With r²SCAN, we obtain for the (100) LaNbPO surface (P4/nmm, no. 129) (8.0 Å thick layer) a calculated energy gap of 0.00 eV.
With HISS, we obtain for Hf3Te2Se (R32, no. 155) a calculated energy gap of 0.00 eV.
Calculations on Mn2RuGe (F-43m, no. 216) with r²SCAN yield a calculated energy gap of 0.00 eV.
Calculations on Ca6ZrO8 (Fm-3m) with RS-DDH yield a calculated energy gap of 6.87 eV.